We ran r2SCAN on LaYO2Se (I4mm) and found that its volume of the unit cell is 191.6 Å³, its number of formula units Z is 2 and its volume per atom is 19.16 Å³.
When rhombohedral Sn3GeSi10 (R3m, no. 160) is calculated with LDA, the volume of the unit cell (hexagonal axes, 42 atoms) is 956.3 Å³ and the volume per atom is 22.77 Å³.
When Zr3O (R-3c) is calculated with SevenNet-0 (machine-learned potential), the volume of the unit cell (hexagonal axes) is 439.1 Å³ and the number of atoms in the cell is 24.
We ran r²SCAN+rVV10 on triclinic GaB2F7 (P1, no. 1) and found that its volume of the unit cell (Z = 1) is 132.0 Å³ and its volume per atom is 13.20 Å³.
When Sn3Ge4Si2C (Cm) is calculated with PBEsol, the volume of the unit cell is 462.5 Å³, the number of atoms in the cell is 20 and the volume per atom is 23.12 Å³.
We ran r²SCAN+rVV10 on rhombohedral MgTiBr4 (R-3m, no. 166) and found that its volume of the unit cell (hexagonal axes, Z = 3) is 473.2 Å³ and its volume per atom is 26.29 Å³.
When tetragonal CuPdP (P4/nmm, no. 129) is calculated with MACE-MPA-0 (machine-learned potential), the volume of the unit cell is 81.89 Å³, the number of formula units Z is 2 and the volume per atom is 13.65 Å³.
We ran r2SCAN on tetragonal LaMn4Sn2 (P42/mnm, no. 136) and found that its volume of the unit cell (Z = 2) is 296.9 Å³.